| formula | space group | method | isochoric heat capacity (50 K) [J/(mol K)] | isochoric heat capacity (100 K) [J/(mol K)] | isochoric heat capacity (200 K) [J/(mol K)] | isochoric heat capacity (298 K) [J/(mol K)] | isochoric heat capacity (600 K) [J/(mol K)] | isochoric heat capacity (1000 K) [J/(mol K)] | measured |
|---|---|---|---|---|---|---|---|---|---|
| Sc3P | Pnma | r2SCAN meta-GGA | 17.2 | 52.4 | 82.8 | 91.6 | 97.6 | 98.8 | - |
| Sr2PdPtO6 | R-3 | r2SCAN meta-GGA | 50 | 108 | 171 | 204 | 236 | 244 | - |
| BaFe2(SeO3)4 | P2/c | r²SCAN+U | 78 | 177 | 296 | 363 | 437 | 460 | - |
| post-perovskite calcium iridate (CaIrO3) | - | r2SCAN meta-GGA | 11.0 | 36.0 | 75.5 | 96.0 | 116.0 | 121.5 | - |
| CrB-type tantalum monoboride (TaB) | - | r2SCAN meta-GGA | 4.8 | 15.8 | 28.8 | 37.0 | 45.8 | 48.4 | heat capacity = 47.34 J/(mol K) (CrB type) |
| Tl2TcF6 | P-3m1 | r2SCAN meta-GGA | 84.6 | 130.5 | 175.5 | 196.2 | 216.0 | 221.4 | - |
| Zn4SeS3 | R3m | r2SCAN meta-GGA | 51.2 | 109.6 | 164.8 | 182.4 | 195.2 | 197.6 | - |
| GdP5 | P21/m | r2SCAN meta-GGA | 27.6 | 64.2 | 108.6 | 127.2 | 143.4 | 147.6 | - |
| InSbTe3 | R3m | r²SCAN+rVV10 | 72.5 | 106.0 | 119.5 | 122.5 | 124.0 | 124.5 | - |
| scandium trifluoride (ScF3) | P6/mmm | r2SCAN meta-GGA | 18.0 | 42.4 | 70.4 | 83.2 | 94.8 | 98.0 | ScF3 (ReO3 type, Pm-3m): heat capacity = 83.3 J/(mol K) (298 K) |
| Ca6MnO8 | Fm-3m | r²SCAN+U | 22 | 104 | 242 | 302 | 354 | 366 | - |
| BaMgO2 | Cmcm | r2SCAN meta-GGA | 17.6 | 40.0 | 69.2 | 82.4 | 94.8 | 98.0 | - |
| Cu2MgMnS4 | I-42m | r2SCAN meta-GGA | 49.6 | 104.0 | 161.6 | 180.0 | 194.4 | 197.6 | - |
| Na2S·5H2O | Cmcm | r²SCAN+rVV10 | 45 | 117 | 198 | 245 | 313 | 356 | - |
| Eu2IrGa3 | P63/mmc | r2SCAN meta-GGA | 66.6 | 116.4 | 139.8 | 145.2 | 148.2 | 149.4 | - |
| ordered Cd0.5Zn0.5S | Cm | r2SCAN meta-GGA | 14.8 | 28.0 | 41.4 | 45.8 | 48.8 | 49.4 | - |